Simulation summary

HgCdS2 (No. 122) by r2SCAN+rVV10 -> volume of the conventional unit cell 405.0 Å³, number of formula units Z 4
HfZrGeTiO8 (No. 82) by DFT (PBEsol) -> volume of the conventional unit cell (Z = 2) 250.7 Å³
AgNiPCl (No. 160) by DFT-LDA -> volume of the conventional unit cell (hexagonal axes, 12 atoms) 189.8 Å³, volume per atom 15.82 Å³
NbCo2As3 (No. 12) by r2SCAN+rVV10 -> volume of the conventional unit cell (Z = 4) 359.3 Å³